Simulation summary

We ran PBE on Zn4Sn2SiGeN8 (P1) and found that its unit cell volume is 199.6 Å³ and its number of atoms in the cell is 16.
When La3Zn2Al (P4/mmm) is calculated with PET-OMat-S (machine-learned potential), the volume of the conventional unit cell is 161.3 Å³ and the number of atoms in the cell is 6.
When Sr2AgAsI2 (P63/mmc) is calculated with r2SCANh, the cell volume V (12 atoms) is 425.9 Å³.
We ran r2SCAN on GdLuO₂(O₂) (Cm) and found that its unit-cell volume (Z = 2) is 153.7 Å³.
When BaLa5S8 (I-4) is calculated with PET-OMat-S (machine-learned potential), the conventional cell volume is 693.0 Å³ and the number of formula units Z is 2.
When W₂Ru₅Al (Amm2) is calculated with PET-OMAD-S (machine-learned potential), the conventional cell volume is 223.0 Å³, the number of formula units Z is 2 and the volume per atom is 13.94 Å³.
We ran SevenNet-l3i5 (machine-learned potential) on Mn₂FeAl₅ (Amm2) and found that its conventional cell volume (32 atoms) is 431.6 Å³ and its volume per atom is 13.49 Å³.
When Ni₄AgSb (C2/m) is calculated with LDA, the volume of the conventional unit cell (Z = 2) is 150.6 Å³.